First-principles data

[DFT (PBEsol)] HfSn₃O₈ in P-4m2, tetragonal, uniaxially strained by -0.5% along [001]: mean atomic volume = 14 Å³/atom